According to r2SCAN, ordered Ba0.5Sr0.5CuSn2 (space group Amm2) has a dip position in the reflection spectrum of 440 nm and a reflectance at the dip of 44 %.

According to r2SCAN, LaPt4In6 (space group I-42m) has a dip position in the reflection spectrum of 740 nm and a reflectance at the dip of 47 %.

At the r2SCAN level, GaVTiN (space group P-3m1) shows a dip position in the reflection spectrum of 470 nm and a reflectance at the dip of 48 %.

At the r2SCAN level, ZrIrSi2 (space group Cmcm) shows a dip position in the reflection spectrum of 570 nm and a reflectance at the dip of 47 %.

At the r2SCAN level, Fe2WGa (space group Fm-3m) shows a dip position in the reflection spectrum of 480 nm and a reflectance at the dip of 51 %.

According to r2SCAN, Ir2Ca2Si2B (space group C2/m) has a dip position in the reflection spectrum of 480 nm and a reflectance at the dip of 37 %.

At the r2SCAN level, MoCoGa (space group I4mm) shows a dip position in the reflection spectrum of 460 nm and a reflectance at the dip of 54 %.

According to r2SCAN+rVV10, MgSb (space group Pnma) has a dip position in the reflection spectrum of 440 nm and a reflectance at the dip of 36 %.

According to r2SCAN, ZnRh (space group Pm-3m) has a dip position in the reflection spectrum of 610 nm and a reflectance at the dip of 42 %.

According to r2SCAN, Sn3CaBa (space group Cmcm) has a dip position in the reflection spectrum of 550 nm and a reflectance at the dip of 41 %.

At the r2SCAN level, CaC6 (space group P6_3/mmc) shows a dip position in the reflection spectrum of 720 nm and a reflectance at the dip of 66 %.

At the r2SCAN level, Ta2GeC (space group P63/mmc) shows a dip position in the reflection spectrum of 440 nm and a reflectance at the dip of 47 %.